Computed values

When NaLiFe2F6 (space group Pc) is calculated with r2SCAN, the cell volume is 232.2 Å³, the number of formula units Z is 2 and the volume per atom is 11.61 Å³.
When rubidium hydride (RbH) (space group P63/mmc, hexagonal) is calculated with PET-MAD-S 1.6 (machine-learned potential), the cell volume (4 atoms) is 129.1 Å³.
We ran vdW-DF-cx on CaGa3Al4 (space group P4/mmm, tetragonal) and found that its cell volume (8 atoms) is 158.7 Å³ and its volume per atom is 19.83 Å³.
When PdNb7S16 (space group Pmma, orthorhombic) is calculated with r2SCAN+rVV10, the cell volume (Z = 2) is 929.8 Å³ and the volume per atom is 19.37 Å³.
When TaPtTe4 (space group P2/m) is calculated with rev-vdW-DF2, the cell volume is 163.0 Å³ and the number of atoms in the cell is 6.
When Fe3NiB4 (space group Pmn21, orthorhombic) is calculated with SevenNet-0 (machine-learned potential), the cell volume (Z = 2) is 127.2 Å³ and the volume per atom is 7.949 Å³.
We ran MACE-MPA-0 (machine-learned potential) on Sc4Pd3PtZn2 (space group Cm, monoclinic) and found that its cell volume (20 atoms) is 368.7 Å³.
When MgCdIn4Se8 (space group F-43m) is calculated with r2SCAN, the cell volume (56 atoms) is 1478 Å³.
We ran PBEsol on HfTaCrN3 (space group Imm2, orthorhombic) and found that its cell volume is 123.0 Å³ and its number of formula units Z is 2.
When TaNbSe5 (space group Cm) is calculated with PBEsol, the cell volume (Z = 2) is 395.7 Å³.
When K2AgOBr (space group P4/mmm) is calculated with PBEsol, the cell volume (5 atoms) is 120.5 Å³.
When VRuPdSi3 (space group Pmm2, orthorhombic) is calculated with r2SCAN+rVV10, the cell volume is 91.94 Å³ and the number of formula units Z is 1.
When MgIr2CoC (space group P4/mmm, tetragonal) is calculated with MACE-MPA-0 (machine-learned potential), the cell volume (Z = 1) is 63.03 Å³ and the volume per atom is 12.61 Å³.
We ran LDA on BaSr3Te4 (space group Pm-3m) and found that its cell volume is 291.1 Å³, its number of formula units Z is 1 and its volume per atom is 36.38 Å³.
We ran SevenNet-0 (machine-learned potential) on Th4O4SeS3 (space group I4mm, tetragonal) and found that its cell volume (24 atoms) is 440.7 Å³.
When CoAg2Cu5 (space group P3m1, trigonal) is calculated with PET-OMat-S (machine-learned potential), the cell volume is 106.8 Å³ and the number of formula units Z is 1.
When ScPt5Si (space group P4/mmm, tetragonal) is calculated with MACE-MPA-0 (machine-learned potential), the cell volume is 111.5 Å³ and the number of atoms in the cell is 7.
When Sr2FeH6 (space group Fm-3m, cubic) is calculated with r2SCAN, the cell volume is 405.7 Å³, the number of atoms in the cell is 36 and the volume per atom is 11.27 Å³.
When BeZn2Te3 (space group Cmc21, orthorhombic) is calculated with PBEsol, the cell volume (Z = 4) is 619.6 Å³.
When Zr2Hg (space group I4/mmm, tetragonal) is calculated with r2SCAN, the cell volume (6 atoms) is 134.5 Å³.
We ran r2SCAN+rVV10 on Cs4Pd (space group Cmcm) and found that its cell volume (20 atoms) is 1550 Å³.
When tetrafluorogermane (GeF4) (space group C2/c, monoclinic) is calculated with PET-MAD-S 1.6+D3(BJ) (machine-learned potential), the cell volume (20 atoms) is 275.0 Å³.
We ran r2SCAN on MgSi(BO3)2 (space group R-3, rhombohedral) and found that its cell volume (hexagonal axes) is 245.7 Å³ and its number of formula units Z is 3.
We ran r2SCAN+rVV10 on Th11O12Te10 (space group I4/mmm, tetragonal) and found that its cell volume is 1395 Å³ and its number of formula units Z is 2.
When MgPtZn11 (space group C2/m, monoclinic) is calculated with r2SCAN, the cell volume (26 atoms) is 391.8 Å³.
We ran PBEsol on gamma titanium monoaluminide and found that its cell volume (2 atoms) is 31.56 Å³.
We ran r2SCAN+rVV10 on CoGaCrS4 (space group P3m1) and found that its cell volume (Z = 1) is 130.4 Å³.
When AlB2As3 (space group P-3m1, trigonal) is calculated with PBE+D3(BJ), the cell volume is 194.1 Å³, the number of atoms in the cell is 12 and the volume per atom is 16.17 Å³.
We ran PET-OMat-S (machine-learned potential) on B2AsP (space group P-4m2, tetragonal) and found that its cell volume (Z = 1) is 51.36 Å³.
We ran r2SCAN+rVV10 on orthorhombic MnAl6 and found that its cell volume (28 atoms) is 416.8 Å³ and its volume per atom is 14.89 Å³.
When ReMnB2 (space group Amm2) is calculated with r2SCAN, the cell volume (8 atoms) is 74.80 Å³.
We ran BLYP on tantalum trialuminide (TaAl3) (space group Imm2, orthorhombic) and found that its cell volume (8 atoms) is 137.5 Å³ and its volume per atom is 17.19 Å³.